Ru$_4$Al$_3$Ge (Im-3m, cubic) | r2SCAN | directionally averaged linear coefficient of thermal expansion (CTE) at 300 K: 8.177 ×10⁻⁶ K⁻¹ | Grüneisen constant γ at 300 K: 1.994 | isobaric heat capacity C$_p$ at T = 300 K: 184.96 J/(mol K) | entropy at 298.15 K: 208.16 J/(mol K)
ZnInGaTe$_4$ (I-4, tetragonal) | PET-OMAD-S (machine-learned potential) | directionally averaged linear coefficient of thermal expansion (CTE) at 300 K: 10.27 ×10⁻⁶ K⁻¹ | Grüneisen constant γ at 300 K: 0.798 | isobaric heat capacity C$_p$ at T = 300 K: 170.31 J/(mol K) | entropy at 298.15 K: 306.32 J/(mol K)
B2 YZn (Pm-3m), at 1 GPa | PBEsol | directionally averaged linear coefficient of thermal expansion (CTE) at 300 K: 11.26 ×10⁻⁶ K⁻¹ | Grüneisen constant γ at 300 K: 1.220 | isobaric heat capacity C$_p$ at T = 300 K: 50.50 J/(mol K) | entropy at 298.15 K: 83.06 J/(mol K)
In$_2$Si$_2$O$_7$ (C2/m, monoclinic) | PBEsol | directionally averaged linear coefficient of thermal expansion (CTE) at 300 K: 2.201 ×10⁻⁶ K⁻¹ | Grüneisen constant γ at 300 K: 0.444 | isobaric heat capacity C$_p$ at T = 300 K: 189.5 J/(mol K) | entropy at 298.15 K: 189.5 J/(mol K)
SrMg$_5$N$_2$Sb$_2$ (I4/mmm, tetragonal) | r2SCAN | directionally averaged linear coefficient of thermal expansion (CTE) at 300 K: 14.85 ×10⁻⁶ K⁻¹ | Grüneisen constant γ at 300 K: 1.714 | isobaric heat capacity C$_p$ at T = 300 K: 226.8 J/(mol K) | entropy at 298.15 K: 279.5 J/(mol K)
InF$_3$ (R-3c, rhombohedral) | PET-OMAD-S (machine-learned potential) | directionally averaged linear coefficient of thermal expansion (CTE) at 300 K: 32.76 ×10⁻⁶ K⁻¹ | linear thermal expansivity normal to the c-axis at 300 K: 48.30 ×10⁻⁶ K⁻¹ | α$_c$ at 300 K: 1.684 ×10⁻⁶ K⁻¹ | Grüneisen constant γ at 300 K: 0.640 | isobaric heat capacity C$_p$ at T = 300 K: 87.52 J/(mol K) | entropy at 298.15 K: 110.40 J/(mol K); vs experimental value: heat capacity 92 J/(mol K) (298 K), standard entropy 110 J/(mol K) (298 K)
CdCN$_2$ (C2/m, monoclinic) | PET-OMAD-S (machine-learned potential) | directionally averaged linear coefficient of thermal expansion (CTE) at 300 K: 9.564 ×10⁻⁶ K⁻¹ | Grüneisen constant γ at 300 K: 1.093 | isobaric heat capacity C$_p$ at T = 300 K: 71.32 J/(mol K) | entropy at 298.15 K: 86.80 J/(mol K)
SrMg$_2$As$_2$ (C2/m, monoclinic) | PET-OMAD-S (machine-learned potential) | directionally averaged linear coefficient of thermal expansion (CTE) at 300 K: 15.83 ×10⁻⁶ K⁻¹ | Grüneisen constant γ at 300 K: 1.429 | isobaric heat capacity C$_p$ at T = 300 K: 119.40 J/(mol K) | entropy at 298.15 K: 165.15 J/(mol K)
Ti$_3$GaN$_4$ (Pm-3m, cubic) | r2SCAN | directionally averaged linear coefficient of thermal expansion (CTE) at 300 K: 8.283 ×10⁻⁶ K⁻¹ | Grüneisen constant γ at 300 K: 1.971 | isobaric heat capacity C$_p$ at T = 300 K: 157.44 J/(mol K) | entropy at 298.15 K: 141.12 J/(mol K)
CdSe (Cmc21) | PBEsol | directionally averaged linear coefficient of thermal expansion (CTE) at 300 K: 2.794 ×10⁻⁶ K⁻¹ | Grüneisen constant γ at 300 K: 0.309 | isobaric heat capacity C$_p$ at T = 300 K: 48.16 J/(mol K) | entropy at 298.15 K: 86.76 J/(mol K); vs experimental value: CdSe (P63mc): linear thermal expansion coefficient 3.8 10⁻⁶/K (300 K), heat capacity 49.58 J/(mol K) (single crystal, 300 K); CdSe (hexagonal, P63mc): standard entropy 83.3 J/(mol K) (298 K)
Mg$_4$Cu$_4$SnSb$_3$ (P-43m, cubic) | PBEsol | directionally averaged linear coefficient of thermal expansion (CTE) at 300 K: 16.04 ×10⁻⁶ K⁻¹ | Grüneisen constant γ at 300 K: 1.747 | isobaric heat capacity C$_p$ at T = 300 K: 292.3 J/(mol K) | entropy at 298.15 K: 407.8 J/(mol K)
rocksalt MgS (Fm-3m, cubic) | PBEsol | directionally averaged linear coefficient of thermal expansion (CTE) at 300 K: 14.97 ×10⁻⁶ K⁻¹ | Grüneisen constant γ at 300 K: 1.650 | isobaric heat capacity C$_p$ at T = 300 K: 46.00 J/(mol K) | entropy at 298.15 K: 50.54 J/(mol K); vs experimental value: linear thermal expansion coefficient 14.6 10⁻⁶/K (cubic), heat capacity 45.6 J/(mol K) (298 K), standard entropy 50.3 J/(mol K) (cubic, 298 K)